DFT results

Compound & Method & Interfacial energy [J/m²] \\
\hline
H-terminated diamond(110)/LuB$_{2}$ interface & r²SCAN & 1.50 \\
BeTe(001)/Ag interface & r²SCAN & 0.75 \\
4H-SiC(000$\bar{1}$)/LaZn$_{5}$ interface & r²SCAN & 1.69 \\
Si(100)/SrSi interface, with W segregation & r²SCAN & 0.86 \\
F-terminated diamond(111)/CuTe interface & r²SCAN & -5.22 \\
Si(100)/Sc$_{3}$Si$_{5}$ interface, with Sb segregation & r²SCAN & 0.87 \\
3C-SiC(110)/W$_{2}$B interface & r²SCAN & 2.94 \\
BeTe(110)/WSi$_{2}$ interface & r²SCAN & 2.19 \\
Ta on N-terminated diamond(110) & r²SCAN & 4.61 \\
H-terminated diamond(111)/SnP$_{3}$ interface & r²SCAN & -0.77 \\
β-Ga$_{2}$O$_{3}$($\bar{2}$01)/CoGa$_{3}$ interface & r²SCAN & 0.90 \\
LaZn on ZnO(000-1) & r²SCAN & -3.53 \\
Si(100)/PtSi interface, with C segregation & r²SCAN & 0.93 \\
α-Ga$_{2}$O$_{3}$(11$\bar{2}$0)/RuB$_{2}$ interface & r²SCAN & 0.95 \\
Ca3Au on GaN(10-10) & r²SCAN & 0.13 \\
Si(111)/Hf$_{3}$Si$_{2}$ interface, with Er segregation & r²SCAN & 0.50 \\
Hf2Au on β-Ga2O3(001) & r²SCAN & -3.81 \\
InGaAs$_{2}$(110)/YB$_{2}$ interface & r²SCAN & 0.40 \\
BeTe(001)/CoSi interface & r²SCAN & 2.04 \\
Si(110)/CoSi$_{2}$ interface, with Pd segregation & r²SCAN & 0.69 \\
ZnO(000$\bar{1}$)/NbRh$_{3}$ interface & r²SCAN & 1.08 \\
Hf2Si on Si(111), with segregated Sb & r²SCAN & 1.02 \\
Si(110)/Y$_{3}$Si$_{5}$ interface, with Sn segregation & r²SCAN & 0.99 \\
Ge(100)/HfSi interface & r²SCAN & 1.23 \\